Computed values

formula, symmetry, system, functional, remark, E_form (EF at midgap) [eV]
CuGePS, R3m, "S on P's site, in the growth that favours it most", r2SCAN with HSE06 band edges, -, 1.12
HgCd3Te4, I-42m, "F on Te's site, in the growth that favours it most", r2SCAN+rVV10 with HSE06 band edges, -, 1.39
Ba2CaAl2As4, C2/m, "C on As's site, site 4i at 0.21 0 0.18, in the growth that favours it most", r2SCAN+rVV10 with HSE06 band edges, -, 2.10
AlSb₃Sr₃, Cmce, "substitutional Si on the Al site (Si_{Al}), Δμ at the growth limit of lowest defect ΔHf", r2SCAN+rVV10 with HSE06 band edges, -, 0.58
O₈Sr₆Zr, Fm3̄m, "substitutional F on the O site (F_{O}), 24e position (0.21, 0, 0), grown under conditions most conducive to this defect", r2SCAN with HSE06 band edges, further charges may be stable, -1.11
InNbO4, P2/c, "Yb on In's site, in the growth that favours it most", r2SCAN with HSE06 band edges, -, 0.28
GeHf₃O₈, P4̄3m, "vacant O site (Va_{O}), 4e position (0.7, 0.7, 0.7), grown under conditions most conducive to this defect", r2SCAN with HSE06 band edges, further charges may be stable, 1.67
As₄CdIn₄Se, R3m, "antisite As on the Se sublattice (As_{Se}), Δμ at the growth limit of lowest defect ΔHf", r2SCAN+rVV10 with HSE06 band edges, -, 0.50
As₄Sr₃, Fdd2, "vacant Sr site (Va_{Sr}), 8a site, fractional coordinates 0, 0, 0, growth limit where the defect forms most readily", r2SCAN+rVV10 with HSE06 band edges, -, 1.99
Ga₂GeO₅, Cmcm, "antisite Ge on the Ga sublattice (Ge_{Ga}), Δμ at the growth limit of lowest defect ΔHf", r2SCAN with HSE06 band edges, further charges may be stable, -0.85
MgO₅Te₂, Pbcn, "antisite Mg on the Te sublattice (Mg_{Te}), Δμ at the growth limit of lowest defect ΔHf", r2SCAN with HSE06 band edges, further charges may be stable, 1.50
wurtsalt ZnZrN2, P3m1, "Zn on Zr's site, in equilibrium with the phases into which the crystal would decompose", r2SCAN with HSE06 band edges, further charges may be stable, 1.36
Cd₄OS₃, Pmn2₁, "antisite S on the O sublattice (S_{O}), Δμ at the growth limit of lowest defect ΔHf", r2SCAN with HSE06 band edges, -, 0.10
Nb3Sb2Te5, I-43m, "Te vacancy, site 8c at 0.34 0.34 0.34, in the growth that favours it most", r2SCAN with HSE06 band edges, -, 2.42
LaCuOSe (lanthanum copper oxyselenide), P4/nmm, "interstitial H (Hᵢ), Δμ at the growth limit of lowest defect ΔHf", r2SCAN with HSE06 band edges, further charges may be stable, 1.94
alpha-lithium orthoborate, -, "substitutional Be on the B site (Be_{B}), Δμ at the growth limit of lowest defect ΔHf", r2SCAN with HSE06 band edges, further charges may be stable, -0.40
BaTi₄O₉ (barium tetratitanate), Pmmn, "substitutional Ta on the Ti site (Ta_{Ti}), 4e position (0.25, 0.63, 0.25), grown under conditions most conducive to this defect", r2SCAN with HSE06 band edges, further charges may be stable, -1.33
AlP₃Si, Pnma, "substitutional C on the P site (C_{P}), 8d site (0.11, 0.06, 0.61), growth conditions most favorable to the defect", r2SCAN with HSE06 band edges, -, 1.98
SrCa3O4, Pm-3m, "La on Sr's site, in the growth that favours it most", r2SCAN with HSE06 band edges, -, -1.62
Na₃O₆Rb₂Re, C2/m, "substitutional Ba on the Rb site (Ba_{Rb}), Δμ at the growth limit of lowest defect ΔHf", r2SCAN with HSE06 band edges, further charges may be stable, -0.71
C9H6CrO3, P21/m, "Cl on O's site, site 4f at 0.43 0.06 0.28, in equilibrium with the phases into which the crystal would decompose", r2SCAN+rVV10 with HSE06 band edges, -, 3.13
MgO₆Sr₂U, P2₁/c, "vacant O site (Va_{O}), 4e position (0.18, 0.21, 0.46), grown under conditions most conducive to this defect", r2SCAN with HSE06 band edges, further charges may be stable, 1.10
ottemannite Sn2S3, Pnma, "interstitial H, in the growth that favours it most", r2SCAN+rVV10 with HSE06 band edges, further charges may be stable, 1.07
Lu2ZrO5, Cmcm, "interstitial H, in the growth that favours it most", r2SCAN with HSE06 band edges, further charges may be stable, 0.75
O₆Sb₂W, P1̄, "substitutional Ho on the Sb site (Ho_{Sb}), 2i site, fractional coordinates 0.42, 0.37, 0.33, growth regime where this defect forms most readily", r2SCAN with HSE06 band edges, further charges may be stable, 1.14
CaCuP, P6₃/mmc, "antisite Cu on the Ca sublattice (Cu_{Ca}), Δμ at the growth limit of lowest defect ΔHf", r2SCAN with HSE06 band edges, -, 0.66
Zn2SeS, P-4m2, "F on Se's site, in the growth that favours it most", r2SCAN with HSE06 band edges, -, 0.92
AsBePSi, Cc, "substitutional Al on the Si site (Al_{Si}), Δμ at the growth limit of lowest defect ΔHf", r2SCAN with HSE06 band edges, -, 0.24
3R-CuO₂Rh, -, "interstitial Cu (Cuᵢ), Δμ at the growth limit of lowest defect ΔHf", r2SCAN with HSE06 band edges, -, 2.24
Au₂O₇Se₂, Pba2, "vacant Au site (Va_{Au}), reservoirs: phases into which the host would decompose", r2SCAN+rVV10 with HSE06 band edges, further charges may be stable, 3.18
MgSeO₃ (magnesium selenite), Pnma, "interstitial Mg (Mgᵢ), Δμ at the growth limit of lowest defect ΔHf", r2SCAN with HSE06 band edges, further charges may be stable, 6.20
CaP, P-62m, "C on P's site, site 2e at 0 0 0.3, in the growth that favours it most", r2SCAN with HSE06 band edges, -, 2.90